First-principles data

BiRbSTe in R3m, no. 160 was studied in r2SCAN meta-GGA, where its unit cell volume (hexagonal axes, 12 atoms) equals 405.1 Å³. Within rev-vdW-DF2, P2Se3 (diphosphorus triselenide) in P-3m1, no. 164 is found to have a unit cell volume (Z = 1) of 106.9 Å³. Within r2SCAN meta-GGA, Au2BGaS4 in I-4, no. 82 is found to have a unit cell volume (Z = 2) of 295.8 Å³. the Ba-Nd-Pt compound BaNdPt4 in F-43m, no. 216 was studied in DFT (PBEsol), where its unit cell volume (Z = 4) equals 470.4 Å³. yttrium zirconium nitride (YZr2N2) in Immm, no. 71 was studied in r2SCAN meta-GGA, where its unit cell volume equals 159.5 Å³ and its number of formula units Z equals 2. indium vanadium nickel selenide (In3V2NiSe6) in P-62m, no. 189 was studied in MACE-MPA-0 (machine-learned potential), where its unit cell volume equals 272.3 Å³, its number of formula units Z equals 1 and its volume per atom equals 22.69 Å³. Within DFT-LDA, the Sr-Ag compound SrAg in Pm-3m, no. 221 is found to have a unit cell volume of 53.44 Å³ and a number of formula units Z of 1. Within r2SCAN meta-GGA, the Ba-La-Pd-Au compound BaLaPd6Au4 in Immm, no. 71 is found to have a unit cell volume of 479.3 Å³ and a number of atoms in the cell of 24. Within HISS, the Pt-Ag compound Pt3Ag in P-6m2, no. 187 is found to have a unit cell volume of 62.02 Å³, a number of atoms in the cell of 4 and a volume per atom of 15.51 Å³. CuMgV2O6 in Pna21 was studied in r2SCAN+U, where its unit cell volume equals 414.4 Å³ and its number of atoms in the cell equals 40. Within r2SCAN meta-GGA, A-type yttrium oxide is found to have a unit cell volume of 67.65 Å³, a number of atoms in the cell of 5 and a volume per atom of 13.53 Å³. GeO8Si3 in C2, no. 5 was studied in DFT (PBEsol), where its unit cell volume (24 atoms) equals 354.6 Å³ and its volume per atom equals 14.78 Å³.